First-principles data

AlBiF₆ (space group R-3, #148) by r²SCAN => volume of the conventional unit cell (hexagonal axes, Z = 3) 332.1 Å³